With r2SCAN+rVV10, we obtain for Cs2Cu2TiSe4 (P42/mcm) a Cs-site V_zz of -6.44 ×10²¹ V/m², a η_Q(Cs) of 0.39, an absolute value of the nuclear quadrupole coupling constant of cesium of 0.534 MHz, a frequency of the uppermost Cs NQR line of 0.113 MHz, a Cu-site V_zz of 1.59 ×10²¹ V/m² and a η_Q(Cu) of 0.31.

Calculations on the (1 0 0) surface plane of NaTmMo2O8 (P4/nnc) with r2SCAN yield a surface energy σ of 0.34 J/m^2.

With r2SCAN, we obtain for La2AgAu3Si4 (P-4m2) a per-atom electron population of the occupied Au(5d) states of 9.5, a centre of gravity of the occupied Au 5d states with respect to the Fermi energy of -5.87 eV, a per-atom electron population of the occupied Si(3p) states of 3.0 and a centre of gravity of the occupied Si 3p states with respect to the Fermi energy of -3.55 eV.

With r2SCAN+rVV10, we obtain for FrZnCmSe3 (Cmcm) an average net Bader charge per Fr atom of 0.82 e, an average net Bader charge per Zn atom of 0.73 e, a mean net atomic charge of curium from Bader analysis of 1.77 e and an average net Bader charge per Se atom of -1.10 e.

Calculations on Pd8Al2Ge (Immm) with r2SCAN yield an avg. Bader vol. (Pd) of 17.3 Å³, an avg. Bader vol. (Al) of 6.1 Å³ and an avg. Bader vol. (Ge) of 13.1 Å³.

Calculations on InSbSe4 (P2/m) with HSE06 yield a computed bandgap of 0.00 eV.

Calculations on V3Co20B6 (Fm-3m) with r2SCAN yield a cell volume per atom of 9.6 A^3/atom.

With r2SCAN, we obtain for Rb2Tl2PdO6 (C2/m) an elastic tensor component C44 of 16.1 GPa, an elastic tensor component C55 of 21.0 GPa, an elastic tensor component C66 of 43.7 GPa, an elastic tensor component C15 of -5.7 GPa, an elastic tensor component C25 of 0.2 GPa and an elastic tensor component C35 of -5.5 GPa.

Calculations on Lu3As2S (P-3m1) with HSE06 yield a lowest zone-center optical phonon frequency (negative if imaginary) of 75.16 cm^-1.

With r2SCAN, we obtain for MgCoGa4 (Pmma) a Mg-site V_zz of -1.54 ×10²¹ V/m², a η_Q(Mg) of 0.63, an absolute value of the nuclear quadrupole coupling constant of magnesium of 7.42 MHz, a frequency of the uppermost Mg NQR line of 2.09 MHz, a Co-site V_zz of -0.81 ×10²¹ V/m² and a η_Q(Co) of 0.19.

With r2SCAN+rVV10, we obtain for Ce2SbBr2 (P-3m1) a cell volume per atom of 34.0 A^3/atom.

With r2SCAN+rVV10, we obtain for YIn2GaS6 (C2/c) a shortest Ga–S bond length of 2.27 Å, a shortest In–S bond length of 2.47 Å and a shortest Y–S bond length of 2.72 Å.

Calculations on AgBi8Sc7(BO3)16 (P-1) with r2SCAN yield a crystal density of 5.50 g cm⁻³, an energy above the lowest-energy combination of other phases of 9 meV per atom and a cohesive energy of 6.06 eV/atom.

Calculations on InAsSe3 (Cmc21) with HSE06 + spin-orbit coupling yield an intrinsic S at T = 600 K (DOS scattering model) of -832 uV/K and an intrinsic S at T = 900 K (DOS scattering model) of -554 uV/K.

With PBEsol+DMFT, we obtain for Zr5VC2N4 (P-6m2) a largest persistent d-electron local moment in the paramagnet of 0.298 μ_B, a maximum instantaneous local moment of a d shell of 1.769 μ_B and a quasi-particle mass in units of the bare band mass of 1.124.

Calculations on MgCu3 (Pmmn) with PBEsol yield a lowest zone-center optical phonon frequency (negative if imaginary) of 96.54 cm^-1, an optical reflectivity at a wavelength of 589 nm of 81.87 %, an absorption index k at 589 nm of 4.012, a real part of the complex refractive index at 193 nm of 0.890 and an absorption index k at 193 nm of 1.515.

With r2SCAN, we obtain for Sc3Ag (Immm) an unscreened plasma frequency of 3.08 eV, a root-mean-square Fermi velocity of 2.79 ×10⁵ m/s, an electrical resistivity times electron MFP of 16.1 ×10⁻¹⁶ Ω m², a lowest Drude plasma frequency of 2.45 eV, an ω_p,max of 3.67 eV and a resistivity scaling figure of merit ρλ for the best axis of 12.7 ×10⁻¹⁶ Ω m².

With r2SCAN, we obtain for TiVCr (Imma) a Ti-site V_zz of -0.18 ×10²¹ V/m², a η_Q(Ti) of 0.38, an absolute value of the nuclear quadrupole coupling constant of titanium of 1.05 MHz, a frequency of the uppermost Ti NQR line of 0.221 MHz, a V-site V_zz of -0.92 ×10²¹ V/m² and a η_Q(V) of 0.66.

Calculations on rhodium diselenide (Pnma) with PBEsol yield a high-energy cut-off of the phonon spectrum of 34 meV.

With r2SCAN, we obtain for Tb3Ir3Ga8 (Immm) a reflectivity for light of wavelength 450 nm of 48 %, a reflectivity for light of wavelength 550 nm of 51 %, a reflectivity for light of wavelength 633 nm of 50 % and a reflectivity for light of wavelength 650 nm of 50 %.

Calculations on Ni2GeS4 (Fd-3m) with LDA yield a ΔH_f of -0.45 eV/atom.

Calculations on LaPdPt4 (P-6m2) with r2SCAN yield a CIE 1976 lightness of 83, an a* coordinate in CIELAB color space of -1, a colour coordinate b* of 3 and a C* (CIELAB color) of 3.

With r2SCAN, we obtain for Ra3MgNb2O9 (P-3m1) a Mg-site V_zz of -0.105 ×10²¹ V/m², a η_Q(Mg) of 0.00, an absolute value of the nuclear quadrupole coupling constant of magnesium of 0.505 MHz, a frequency of the uppermost Mg NQR line of 0.151 MHz, a Nb-site V_zz of 0.88 ×10²¹ V/m² and a η_Q(Nb) of 0.00.

Calculations on CdMnSSe (Pmm2) with HSE06 yield a maximum local spin moment of 4.502 μ_B.

With r2SCAN+rVV10 shifted to the HSE06 gap, we obtain for NaSb2 (C2/m) a computed blueshift of the absorption onset from the bandgap of 0.59 eV, a lowest photon energy with direct absorption coefficient α_dir ≥ 10 μm⁻¹ of 1.33 eV, a direct absorption coefficient at 589 nm of 49 per μm and an ideal PCE at 0.5 μm absorber thickness (direct transitions only) of 4.3 %.

Calculations on GeSiS4 (I-4) with r2SCAN yield a lattice parameter a of 5.608 Å, a cell length c of 8.848 Å, a crystal density of 2.733 g cm⁻³ and an average distance from each atom to its closest neighbor of 2.148 Å.

Calculations on NbSb3O8 (Pc) with r2SCAN+rVV10 yield a crystal density of 6.17 g cm⁻³, an energy above the lowest-energy combination of other phases of 5 meV per atom and a cohesive energy of 5.08 eV/atom.

With r2SCAN+rVV10, we obtain for a cubic SrMg(110)/B2 TbZn(110) junction an interface separation energy of 1.49 J/m^2, a shortest interatomic distance across the interface of 2.87 Å and a Φ(SrMg) − Φ(TbZn) of -0.72 eV.

Calculations on La5Co2Ga (I4/mcm) with r2SCAN yield an elastic tensor component C11 of 51.7 GPa, an elastic tensor component C12 of 36.8 GPa, an elastic tensor component C13 of 34.9 GPa, an elastic tensor component C33 of 58.9 GPa, an elastic tensor component C44 of 11.5 GPa and an elastic tensor component C66 of 13.1 GPa.

With r2SCAN+rVV10, we obtain for the V_Se^{×} defect in zinc-blende cadmium selenide (F-43m) (in the selenium-rich limit) a defect formation energy of 3.00 eV.

With r2SCAN, we obtain for strontium cerate (Pnma) an electron effective mass for density of states calculations of 45 m_e, an effective conduction band density of states (300 K) of 7.5e+21 per cm³, an energy separation between the two lowest conduction bands of 0.00 eV, an effective mass (holes) of 3.4 m_e, a m_dh* of 5.2 m_e and an effective DOS N_v (T = 300 K) of 3e+20 per cm³.

Calculations on electron carriers in Ca2LaSbO6 (P21/c) with r2SCAN + spin-orbit coupling yield a Seebeck coefficient at 900 K and a carrier concentration of 1e+18 cm⁻³ of -686 uV/K, a Seebeck coefficient at 900 K and a carrier concentration of 1e+19 cm⁻³ of -489 uV/K, a Seebeck coefficient at 900 K and a carrier concentration of 1e+20 cm⁻³ of -300 uV/K and a Seebeck coefficient at 900 K and a carrier concentration of 1e+21 cm⁻³ of -148 uV/K.